Computed values

- Ba4RuCrO8 (#123): PBE+U unit cell volume 216.6 Å³, number of atoms in the cell 14
- spinel Y2CdSe4 (Fd-3m): DFT-r2SCAN unit-cell volume 1616 Å³, number of atoms in the cell 56, volume per atom 28.85 Å³